O4 Sn1 V1 [I41md, no. 109] was studied in r2SCAN+U+rVV10, where its largest atomic moment equals 0.84 μB, its magnetisation equals 0.00 T and its lead of parallel spins over the best other order equals -1 meV per magnetic atom.